compound & space group & case & theory & remark & result \\
\hline
Ta$_3$NbN$_4$ & Imm2 & (1 0 0)-oriented surface, slab thickness = 4.4 Å & DFT (PBEsol) & - & calculated band gap 0.00 eV \\
Y$_3$Ni$_2$Rh$_2$Si$_4$ & Immm & - & r2SCAN meta-GGA & - & lightness (L*) 74; CIE a* 0.00; CIELAB b* 7; CIE 1976 a,b chroma 7 \\
Rb3Ba2NpSe6 & C2/m & - & r²SCAN+rVV10 & - & absolute value of the spin moment μ$_S$ at the Np site (SOC included) 2.43 Bohr magnetons \\
stannite-type Cu$_2$CdSnTe$_4$ & - & - & r²SCAN+rVV10 & - & bulk modulus B 52 GPa \\
Ca$_8$Fe$_5$Al$_3$O$_{20}$ & P1 & - & r²SCAN+U & - & mean atomic volume 11.9 Å³ per atom \\
Pb$_2$CdSSe$_2$ & I4mm & (001) in-plane biaxial strain of +0.8% & PET-MAD-S 1.6 (machine-learned potential) & - & strain energy E$_s$ 1.168 meV per atom; average in-plane stress (σ$_{xx}$ + σ$_{yy}$)/2 (tensile > 0) 0.861 GPa \\
Sc$_6$PdAs$_2$Se$_3$ & C2/m & - & r2SCAN meta-GGA & - & wavelength of the dip in reflectivity 640 nm; reflectance at the dip 27 % \\
Y3In5O12 & Ia-3d & - & r2SCAN meta-GGA & - & zz component of the Y electric-field-gradient tensor in its principal axis system -3.35 ×10²¹ V/m²; asymmetry parameter of the electric field gradient at Y 0.77; zz component of the O electric-field-gradient tensor in its principal axis system 4.48 ×10²¹ V/m²; asymmetry parameter of the electric field gradient at O 0.68; unsigned quadrupole coupling constant (QCC) of O 2.77 MHz; frequency of the uppermost O NQR line 0.773 MHz \\
Sr$_2$MnGaO$_5$ & Ima2 & - & r²SCAN + spin-orbit coupling & - & orbital magnetic moment of manganese with spins along the a axis -0.023 Bohr magnetons \\
NiTi$_2$O$_5$ & Cmcm & - & r²SCAN+U shifted to the HSE06 gap & - & optical absorption edge at 1 μm⁻¹ (direct transitions only) 3.36 eV; calculated energy difference ΔE (absorption onset minus band gap) 0.03 eV; optical absorption edge at 10 μm⁻¹ (direct transitions only) 4.14 eV; α$_{direct}$ at λ = 589 nm 0.00 per μm; η$_{max}$ of an ideal 0.5 μm thick solar cell (direct transitions only) 1.8 % \\
Ba$_3$Mg$_2$Cu$_2$P$_4$ & P$\bar{3}$m1 & n-type conduction & HSE06 + spin-orbit coupling & - & thermopower S with 1e+18 carriers/cm³ at room temperature -562 μV/K; thermopower S with 1e+19 carriers/cm³ at room temperature -364 μV/K; thermopower S with 1e+20 carriers/cm³ at room temperature -169 μV/K; thermopower S with 1e+21 carriers/cm³ at room temperature -52 μV/K \\
brannerite-type ZnV$_2$O$_6$ & - & aluminum replacing zinc & r²SCAN with HSE06 band edges & further charges may be stable & E(+1/0) - E$_{VBM}$ 3.12 eV; E$_{CBM}$ - E(+1/0) 0.70 eV \\
Bi (0001)/β-gallia-structured Al$_2$O$_3$ (100) stack & - & - & r²SCAN+rVV10 & this method failed a lab check: a work of adhesion's change between two substrates & separation work 0.290 J/m2; adhesion energy W$_{ad}$ (capped at twice the metal's surface energy) 0.286 J/m2 \\
MgCdSe$_2$ & R3m & [0001] axis strained uniaxially by -1.2% & HSE06 hybrid DFT & - & mean atomic volume 27.5 Å³ per atom \\
HfScB4 & P6/mmm & 2 + 2 superlattice & DFT (PBEsol) & - & DOS within ~0.4 eV of E$_F$ 0.202 states/eV per atom \\
Ba$_6$PbCo$_2$W$_3$O$_{18}$ & P$\bar{3}$m1 & - & r2SCAN meta-GGA & - & mass density 7.64 g/cm³; energy above the convex hull of competing phases 40 meV per atom; crystal binding energy relative to isolated atoms 5.89 eV atom⁻¹ \\